Simulation summary

formula & space group & functional & result \\
\hline
MgAgZnGa2 & Cmcm & r²SCAN & absorptive part of the interband relative permittivity at 3 eV 10; absorptive part of the interband relative permittivity at 5 eV 2.7 \\
MnSbSe2Br & Pnma & r2SCAN+rVV10 & averaged Mn self-IFC 66 N/m; averaged Sb self-IFC 104 N/m; averaged Se self-IFC 99 N/m; averaged Br self-IFC 56 N/m \\